## K2RaIrO4 (I-4m2)
r2SCAN results
ab-plane effective electron mass: 4.0 m_e
m_e* along c: 13 m_e

## amorphous Al56Hf44 oxide
r²SCAN+rVV10 results
remark: a learned potential made the glass
high-frequency relative permittivity (ε_∞): 3.58
static dielectric constant: 14.3

## triclinic Sc6Si10O29 (P-1)
r²SCAN, of the electrons alone, at long wavelengths results
optical anisotropy Δn: 0.061
index of refraction: 1.777

## orthorhombic scandium sesquiselenide (Sc2Se3) (Fddd), (001) biaxial strain, ε = +1%
r2SCAN results
V/N: 24.7 Å3/atom

## monoclinic Mg2HfZr3N6 (C2/m)
r2SCAN results
(ρλ)_max (worst transport axis): 16.0 ×10⁻¹⁶ Ω m²

## Ag2TeS (P1)
HSE06 results
calculated direct gap E_g^dir: 1.21 eV
bandgap calculated with spin–orbit coupling (SOC): 1.01 eV
calculated SOC-corrected minimum direct gap: 1.15 eV

## tetragonal MgAs2O4 (P42/mbc)
r2SCAN results
shear modulus G: 31 GPa
Young's modulus: 81 GPa

## SnO(001)/BaO(100) heterostructure, lattice match 2
r²SCAN+rVV10 with HSE06 band edges results
valence band offset of SnO with respect to BaO: 0.300 eV
conduction band offset of SnO with respect to BaO: -2.68 eV